With r2SCAN+rVV10, we obtain for Ni5Te3 (space group I4/mmm) a mass per unit volume of 8.25 g/cm3, an energy relative to competing phases of 61 meV per atom, a cohesive energy (E_coh) of 4.10 eV per atom and a total DOS at the Fermi energy of 0.71 per eV per atom.
Calculations on FeHfO3 (space group Cmcm) with DFT-r2SCAN yield a mass per unit volume of 9.13 g/cm3, an energy relative to competing phases of 124 meV per atom and a cohesive energy (E_coh) of 6.64 eV per atom.
Calculations on FeCa4O5 (space group R-3m) with r2SCAN+U yield a mass per unit volume of 3.80 g/cm3 and an energy relative to competing phases of 33 meV per atom.
With r2SCAN+U+rVV10, we obtain for MnCoTl2Cl6 (space group P4/mmm) a mass per unit volume of 5.11 g/cm3 and an energy relative to competing phases of 18 meV per atom.